Calculated properties

Formula & Symmetry & System & Functional & Remark & Result \\
\hline
CuMnGaS3 & Cm & - & r2SCAN & - & calculated direct band gap 1.24 eV \\
PtBa5As2O & Cmc2_1, no. 36 & - & r2SCAN+rVV10 & - & minimum Ba–O interatomic distance 2.43 Å; minimum Ba–Pt interatomic distance 3.07 Å; minimum Ba–As interatomic distance 3.29 Å \\
neodymium yttrium sulfide (NdY3S6) & P2_1/m, no. 11 & (010)-oriented surface, slab thickness = 5.9 Å & HSE06 & - & conduction band minimum below the vacuum level 3.24 eV \\
zinc-blende SiGe & F-43m, no. 216 & vacancy-fluorine pair (Vac_Ge–F_i), alloy in an ordered configuration & HSE06 & v_Ge–F_i(+1) can rearrange into a lower defect; v_Ge–F_i can rearrange into a lower defect & (1+/1-) thermodynamic transition level above the valence band edge 0.08 eV; (1+/1-) thermodynamic transition level below the conduction band edge 1.01 eV \\